Calculated properties

- rhombohedral Ga₃AlBP₅ (space group R3m): HSE enthalpy of formation -0.38 eV atom⁻¹
- monoclinic KRbCd₂Ru₂Cl₁₂ (space group C2): PET-OMat-S (machine-learned potential) enthalpy of formation -1.22 eV atom⁻¹
- rhombohedral Al₄GaPAs₄ (space group R3m): GGA-PBEsol enthalpy of formation -0.43 eV atom⁻¹
- Ca2Fe12P7 (space group Pm): r²SCAN enthalpy of formation -0.48 eV atom⁻¹
- monoclinic CaCuPt₂O₆ (space group C2/m): r2SCAN+U enthalpy of formation -1.30 eV atom⁻¹
- trigonal Hf₂Pt₃Si₄ (space group P3̄m1): r²SCAN enthalpy of formation -0.63 eV atom⁻¹
- orthorhombic La₃Pd₄P₄ (space group Immm): r²SCAN enthalpy of formation -1.26 eV atom⁻¹
- Ca3Ta2O8 (space group I41/a): r²SCAN enthalpy of formation -3.31 eV atom⁻¹
- orthorhombic Zr₅FeAu₂ (space group Pbam): r²SCAN enthalpy of formation -0.31 eV atom⁻¹
- trigonal Tl₂TeO₆ (space group P321): r²SCAN enthalpy of formation -0.95 eV atom⁻¹
- tetragonal Li₂B₄O₇ (space group I4₁cd): MACE-MPA-0 (a learned potential that was trained on PBE), at its own relaxed structure and not DFT's enthalpy of formation -2.39 eV atom⁻¹; vs experimental value: formation enthalpy = -803.6 kcal/mol (polycrystal, 298 K, solution calorimetry)
- trigonal RbCdBiBr₆ (space group P312): WC (remark: doubtful: it relaxed to a cell whose proportions differ from the given one's by over 8%) enthalpy of formation -1.32 eV atom⁻¹
- Rb12Th6Se19 (space group P1): r2SCAN+rVV10 enthalpy of formation -1.75 eV atom⁻¹
- orthorhombic TlFeF₃ (space group Cmmm): r2SCAN+U enthalpy of formation -2.31 eV atom⁻¹
- orthorhombic Ca₂Pd₄Si₃ (space group Cmce): r²SCAN enthalpy of formation -0.76 eV atom⁻¹
- tetragonal Dy₂Pd₂In (space group P4/mbm): r²SCAN enthalpy of formation -0.96 eV atom⁻¹